Calculated properties

SrCaIrGaO₆ [Cm, no. 8], -1% uniaxial strain along [001] by DFT-r2SCAN → maximum distance from Sr to its first-shell neighbors 2.568 angstrom, ⟨ε⊥⟩ 0.364 %